First-principles data

rhombohedral USrO4 in R-3m
functional: r2SCAN
mean vibrational wavenumber of the Sr sublattice: 154 cm^-1
mean vibrational wavenumber of the U sublattice: 153 cm^-1
mean vibrational wavenumber of the O sublattice: 405 cm^-1

monoclinic InCs3S3 in C2/m
functional: r2SCAN+rVV10
mean vibrational wavenumber of the Cs sublattice: 56 cm^-1
mean vibrational wavenumber of the In sublattice: 129 cm^-1
mean vibrational wavenumber of the S sublattice: 189 cm^-1

orthorhombic ZnCu2SiTe2S2 in Fmm2
functional: r2SCAN
mean vibrational wavenumber of the Cu sublattice: 120 cm^-1
mean vibrational wavenumber of the Zn sublattice: 127 cm^-1
mean vibrational wavenumber of the Si sublattice: 337 cm^-1
mean vibrational wavenumber of the Te sublattice: 125 cm^-1
mean vibrational wavenumber of the S sublattice: 255 cm^-1

3R-MoSeS in R3m
functional: r2SCAN+rVV10
mean vibrational wavenumber of the Mo sublattice: 239 cm^-1
mean vibrational wavenumber of the Se sublattice: 193 cm^-1
mean vibrational wavenumber of the S sublattice: 314 cm^-1

orthorhombic Fe4O5 in Cmcm
functional: r2SCAN+U
mean vibrational wavenumber of the Fe sublattice: 216 cm^-1
mean vibrational wavenumber of the O sublattice: 407 cm^-1

trigonal RuRhSrO6 in P312
functional: r2SCAN
phonon band centre: 354 cm^-1
Debye characteristic temperature from the first moment of the phonon spectrum: 679 K
maximum phonon gap: 73 cm^-1
ZPE: 65.8 meV/atom
constant-volume specific heat (Cv, 298 K): 0.443 kJ/(kg K)

orthorhombic Cs2Te5 in Cmcm
functional: r2SCAN+rVV10
mean vibrational wavenumber of the Cs sublattice: 55 cm^-1
mean vibrational wavenumber of the Te sublattice: 84 cm^-1

monoclinic NbRhO4 in P2/c
functional: r2SCAN
mean vibrational wavenumber of the Rh sublattice: 250 cm^-1
mean vibrational wavenumber of the Nb sublattice: 229 cm^-1
mean vibrational wavenumber of the O sublattice: 465 cm^-1